Y$_2$LuF$_3$Br$_6$ (#12) by SCAN+rVV10 -> volume of the conventional unit cell (Z = 2) 664.1 Å³, volume per atom 27.67 Å³